Calculated properties

crystal; space group; functional; result
Ti6VZn3Ga6Al12; R-3; r2SCAN meta-GGA; incompressibility 111 GPa
Nb2WSe2S4; Cm; r2SCAN+rVV10; E_f -1.0 eV per atom